Calculated properties

Task: estimate the r2SCAN result for CaIrN (P42/mmc).
Answer: resistivity × MFP, worst axis 77.4 ×10⁻¹⁶ Ω m²

Task: estimate the r²SCAN+rVV10 result for Im-3m Cr(100) on Pm-3m BaZrO3(100) (remark: this method failed a lab check: work of separation).
Answer: work per unit area to separate the interface into two free surfaces 2.59 J m-2

Task: estimate the r²SCAN shifted to the HSE06 gap result for Ba2CuSi2O7 (P-421m).
Answer: ordinary refractive index at 589 nm 1.72 and refractive index at 589 nm for light polarized along c 1.67

Task: estimate the r2SCAN result for FeCo3Pt (P21/m) ((001) biaxial strain, ε = +1.5%).
Answer: calculated E_gap 0.0 eV

Q: What does r²SCAN+rVV10 give for a-AlSiLaOxNy (Al:Si:La = 61:21:18, O:N = 60:40) (remark: a learned potential made the glass; this method failed its lab check; its conductivities tend to be low)?
A: The thermal conductivity (Allen-Feldman, 600 K) is 1.22 W/(m·K).

Q: What does r2SCAN give for PdGe13Si17P (P1)?
A: The electric field gradient Vzz at P is -6.69 ×10²¹ V/m² and the EFG asymmetry parameter η at the P site is 0.07.

Task: estimate the r2SCAN result for La2PdZn (Amm2).
Answer: E_f -0.6 eV atom⁻¹

Q: What does r2SCAN give for AgPdF3 (P21/m) (T/K = 300)?
A: The phononic part of the thermal conductivity is 1.7 W/(m·K), the isotopically pure lattice thermal conductivity is 1.7 W/(m·K), the lattice contribution to the thermal conductivity with 100 nm grains is 1.5 W/(m·K), the thermal diffusivity α (lattice only) is 0.65 mm²/s, the constant-volume heat capacity is 2.57 MJ/(m³ K) and the heat-capacity-weighted mean anharmonic linewidth relative to frequency (%) is 6.2.